Calculated properties

HSE06 hybrid DFT gives trigonal B₄P₂AsSb (P3m1) a calculated band gap of 0.80 eV. PBEsol+DMFT predicts that tetragonal Ti₄RhCo (P4/mmm) has a calculated band gap of 0.00 eV. G0W0 from r2SCAN, plus r2SCAN's shift by spin-orbit coupling gives tetragonal BiOCl (P4/nmm) (on the r2SCAN+rVV10 structure) a calculated band gap of 3.69 eV. Experiment gives it a band gap of 3.2 eV (approximate value). HSE06 hybrid DFT gives CsGdZnTeSe2 (Cmcm) a calculated band gap of 2.74 eV. HSE06 hybrid DFT predicts that Rb2BaPuF8 (I-4m2) has a calculated band gap of 3.93 eV. r2SCAN meta-GGA gives orthorhombic PuAsOSe₂ (Pccm) a calculated band gap of 0.00 eV. HSE06 hybrid DFT gives C8H20Cl3NPd (C2/m) a calculated band gap of 3.35 eV. HSE06 hybrid DFT gives tetragonal ordered Hg₀.₂₅Zn₃.₇₅Ga₀.₅Al₀.₅S₄Cl₃ (P-4) a calculated band gap of 2.85 eV. HSE06 hybrid DFT predicts that C9H8S3 (P212121) has a calculated band gap of 3.32 eV. HSE06 hybrid DFT predicts that monoclinic BaMgPdZn (Cm) has a calculated band gap of 0.00 eV. mBJ predicts that 2H-CuGaO2 (P63/mmc) (+2% uniaxial strain along [0001]) has a calculated band gap of 1.25 eV. Measurements on unstrained CuGaO2 (phase not stated) find an optical gap of 3.6 eV (direct absorption edge, at F and L points). HSE06 hybrid DFT gives triclinic KNpH₂Br₈ (P-1) a calculated band gap of 1.94 eV.